{"formula": "ordered Hg₀.₂₅Zn₀.₇₅Se₀.₅Te₀.₅", "sg": "Pmm2, No. 25", "xc": "DFT-r2SCAN", "lowest ω_opt(Γ) (< 0 if imaginary) [cm-1]": 22.14}